Computed values

AgZn5 (space group P4/mmm) by PBEsol -> unit-cell volume 86.91 Å³, number of formula units Z 1, volume per atom 14.49 Å³
RaCoTeO6 (space group C2) by r²SCAN+U -> unit cell volume 268.9 Å³, number of formula units Z 2, volume per atom 14.94 Å³
Heusler Pd2TiAl (space group Fm-3m) by r2SCAN -> cell volume V (Z = 4) 239.5 Å³
Ni3Ga2Al (space group P-3m1) by SCAN+rVV10 -> cell volume V (6 atoms) 69.55 Å³, volume per atom 11.59 Å³
Sn3S5Se (space group P3m1) by PBE+D3(BJ) -> unit-cell volume (Z = 1) 206.3 Å³, volume per atom 22.92 Å³
AuAgTe4 (space group P2/c) by vdW-DF3-opt2 -> conventional cell volume 335.8 Å³, number of atoms in the cell 12, volume per atom 27.98 Å³
ZrTi5O3 (space group P31m) by HSE06 -> cell volume 113.6 Å³, number of formula units Z 1
Ti3TaNb2Mn3Ru3 (space group Cmm2) by r2SCAN -> unit cell volume 344.3 Å³, number of atoms in the cell 24
TiV2O5 (space group C2/c) by PBE -> conventional cell volume (Z = 4) 336.6 Å³
CuAl3 (space group C2/m) by HSE12s+SOC -> unit cell volume (Z = 2) 121.3 Å³, volume per atom 15.16 Å³
SrLa2TiO6 (space group R32) by PBEsol -> volume of the unit cell (hexagonal axes) 506.6 Å³, number of atoms in the cell 30
NaRh2B2 (space group Fddd) by r2SCAN -> cell volume V 559.2 Å³, number of formula units Z 8